Computed values

According to r²SCAN+SOC, orthorhombic SrLaCuTe2S in Cmcm (remark: The undoped crystal's own electrons and holes change the coefficient by 10 μV/K or more up to 10¹⁸ per cm³ at 900 K, and the second set's often at heavier doping and lower temperature too. Those values hang on the gap, and on giving electrons and holes the same relaxation time. r2SCAN usually makes a gap too narrow. HSE06 gives these bands a gap of 1.07 eV) has an intrinsic carrier concentration ni at T = 600 K of 1.3e+16 cm^-3 and an intrinsic carrier concentration ni at T = 900 K of 4.3e+17 cm^-3.
At the r²SCAN+SOC level, rhombohedral platinum(IV) selenide (PtSe2) in R-3m (remark: The undoped crystal's own electrons and holes change the coefficient by 10 μV/K or more up to 10¹⁹ per cm³ at 300 K, up to 10²⁰ at 600 K and up to 10²⁰ at 900 K, and the second set's often at heavier doping and lower temperature too. Those values, of which some even have their sign reversed, hang on the gap, and on giving electrons and holes the same relaxation time. r2SCAN usually makes a gap too narrow. HSE06 gives these bands a gap of 0.46 eV) shows an intrinsic carrier concentration ni at T = 300 K of 1e+18 cm^-3, an intrinsic carrier concentration ni at T = 600 K of 2.1e+19 cm^-3 and an intrinsic carrier concentration ni at T = 900 K of 7.5e+19 cm^-3.
According to r²SCAN+SOC, rhombohedral CdAlBiTe in R3m (remark: The undoped crystal's own electrons and holes change the coefficient by 10 μV/K or more up to 10¹⁸ per cm³ at 300 K, up to 10¹⁹ at 600 K and up to 10¹⁹ at 900 K, and the second set's often at heavier doping and lower temperature too. Those values, of which some even have their sign reversed, hang on the gap, and on giving electrons and holes the same relaxation time. r2SCAN can close a real gap. HSE06 gives these bands a gap of 0.08 eV) has an intrinsic carrier concentration ni at T = 300 K of 2.1e+17 cm^-3, an intrinsic carrier concentration ni at T = 600 K of 9.8e+17 cm^-3 and an intrinsic carrier concentration ni at T = 900 K of 2.8e+18 cm^-3.
According to HSE06+SOC, monoclinic ScAs3S6 in P21/m has an intrinsic carrier concentration ni at T = 600 K of 6.4e+14 cm^-3 and an intrinsic carrier concentration ni at T = 900 K of 6.2e+16 cm^-3.
At the r²SCAN+SOC level, tetragonal bismuth oxysulphide (Bi2O2S) in I4/mmm (remark: The undoped crystal's own electrons and holes change the coefficient by 10 μV/K or more up to 10¹⁹ per cm³ at 900 K, and the second set's often at heavier doping and lower temperature too. Those values hang on the gap, and on giving electrons and holes the same relaxation time. r2SCAN usually makes a gap too narrow. HSE06 gives these bands a gap of 1.27 eV) shows an intrinsic carrier concentration ni at T = 600 K of 1.6e+16 cm^-3 and an intrinsic carrier concentration ni at T = 900 K of 5.8e+17 cm^-3.
At the r²SCAN+SOC level, rock-salt yttrium(III) phosphide in Fm-3m (remark: The undoped crystal's own electrons and holes change the coefficient by 10 μV/K or more up to 10²⁰ per cm³ at 300 K, up to 10²⁰ at 600 K and up to 10²¹ at 900 K, and the second set's often at heavier doping and lower temperature too. Those values, of which some even have their sign reversed, hang on the overlap, and on giving electrons and holes the same relaxation time. r2SCAN can close a real gap. HSE06 gives these bands no gap) shows an intrinsic carrier concentration ni at T = 300 K of 2.4e+20 cm^-3, an intrinsic carrier concentration ni at T = 600 K of 2.6e+20 cm^-3 and an intrinsic carrier concentration ni at T = 900 K of 2.9e+20 cm^-3.
According to r²SCAN+SOC, monoclinic lanthanum diselenide (LaSe2) in P21/c (remark: The undoped crystal's own electrons and holes change the coefficient by 10 μV/K or more up to 10¹⁸ per cm³ at 600 K and up to 10¹⁹ at 900 K, and the second set's often at heavier doping and lower temperature too. Those values hang on the gap, and on giving electrons and holes the same relaxation time. r2SCAN usually makes a gap too narrow. HSE06 gives these bands a gap of 0.66 eV) has an intrinsic carrier concentration ni at T = 300 K of 2.5e+15 cm^-3, an intrinsic carrier concentration ni at T = 600 K of 6.1e+17 cm^-3 and an intrinsic carrier concentration ni at T = 900 K of 4.7e+18 cm^-3.
At the r²SCAN+SOC level, tetragonal Cu2GaBSe4 in I-4 shows an intrinsic carrier concentration ni at T = 900 K of 1.8e+16 cm^-3.
According to r²SCAN+SOC, monoclinic LaBi5O9 in Cm (remark: The undoped crystal's own electrons and holes change the coefficient by 10 μV/K or more up to 10¹⁸ per cm³ at 900 K, and the second set's often at heavier doping and lower temperature too. Those values hang on the gap, and on giving electrons and holes the same relaxation time. r2SCAN usually makes a gap too narrow. HSE06 gives these bands a gap of 2.06 eV) has an intrinsic carrier concentration ni at T = 900 K of 4.3e+16 cm^-3.
According to r²SCAN+SOC, orthorhombic CuInTiS4 in Imma (remark: The undoped crystal's own electrons and holes change the coefficient by 10 μV/K or more up to 10¹⁹ per cm³ at 300 K, up to 10²⁰ at 600 K and up to 10²¹ at 900 K, and the second set's often at heavier doping and lower temperature too. Those values hang on the gap, and on giving electrons and holes the same relaxation time. r2SCAN can close a real gap. HSE06 gives these bands a gap of 0.58 eV) has an intrinsic carrier concentration ni at T = 300 K of 5.5e+18 cm^-3, an intrinsic carrier concentration ni at T = 600 K of 3.4e+19 cm^-3 and an intrinsic carrier concentration ni at T = 900 K of 1.1e+20 cm^-3.
According to r²SCAN+SOC, spinel MgRh2O4 (remark: The undoped crystal's own electrons and holes change the coefficient by 10 μV/K or more up to 10¹⁸ per cm³ at 900 K, and the second set's often at heavier doping and lower temperature too. Those values hang on the gap, and on giving electrons and holes the same relaxation time. r2SCAN usually makes a gap too narrow. HSE06 gives these bands a gap of 3.12 eV; The holes are so heavy that they may hop rather than move in bands, which the calculation assumes) has an intrinsic carrier concentration ni at T = 900 K of 7e+16 cm^-3.
According to HSE06+SOC, Zn2In2S5 in P63mc has an intrinsic carrier concentration ni at T = 600 K of 8.1e+15 cm^-3 and an intrinsic carrier concentration ni at T = 900 K of 2.3e+17 cm^-3.
According to HSE06+SOC, rhombohedral Rb5InPb8 in R-3m has an intrinsic carrier concentration ni at T = 300 K of 2.6e+15 cm^-3, an intrinsic carrier concentration ni at T = 600 K of 1.2e+18 cm^-3 and an intrinsic carrier concentration ni at T = 900 K of 1.2e+19 cm^-3.
According to r²SCAN+SOC, MgCdTe2 in P3m1 (remark: The undoped crystal's own electrons and holes change the coefficient by 10 μV/K or more up to 10¹⁸ per cm³ at 900 K, and the second set's often at heavier doping and lower temperature too. Those values hang on the gap, and on giving electrons and holes the same relaxation time. r2SCAN usually makes a gap too narrow. HSE06 gives these bands a gap of 1.52 eV) has an intrinsic carrier concentration ni at T = 600 K of 3.8e+14 cm^-3 and an intrinsic carrier concentration ni at T = 900 K of 4.7e+16 cm^-3.
At the r²SCAN+SOC level, tetragonal CaTe2 in I4/mcm (remark: The undoped crystal's own electrons and holes change the coefficient by 10 μV/K or more up to 10¹⁸ per cm³ at 300 K, up to 10¹⁹ at 600 K and up to 10²⁰ at 900 K, and the second set's often at heavier doping and lower temperature too. Those values, of which some even have their sign reversed, hang on the gap, and on giving electrons and holes the same relaxation time. r2SCAN usually makes a gap too narrow. HSE06 gives these bands a gap of 0.58 eV) shows an intrinsic carrier concentration ni at T = 300 K of 1.4e+17 cm^-3, an intrinsic carrier concentration ni at T = 600 K of 6e+18 cm^-3 and an intrinsic carrier concentration ni at T = 900 K of 2.7e+19 cm^-3.
At the r²SCAN+SOC level, monoclinic germanium monoarsenide in C2/m (remark: The undoped crystal's own electrons and holes change the coefficient by 10 μV/K or more up to 10¹⁹ per cm³ at 900 K, and the second set's often at heavier doping and lower temperature too. Those values hang on the gap, and on giving electrons and holes the same relaxation time. r2SCAN usually makes a gap too narrow. HSE06 gives these bands a gap of 0.93 eV) shows an intrinsic carrier concentration ni at T = 600 K of 5.7e+16 cm^-3 and an intrinsic carrier concentration ni at T = 900 K of 1.3e+18 cm^-3.
At the HSE06+SOC level, AgSbS in Pnma shows an intrinsic carrier concentration ni at T = 600 K of 6.4e+16 cm^-3 and an intrinsic carrier concentration ni at T = 900 K of 1.3e+18 cm^-3.